* SnHgAg2Se2S2(010) surface (C2): r2SCAN+rVV10 (remark: may be polar) surface energy per unit area 0.45 J/m2
* Re2WIrCu2S8(101) surface (I-42m): r2SCAN (remark: may be polar) surface energy per unit area 1.00 J/m2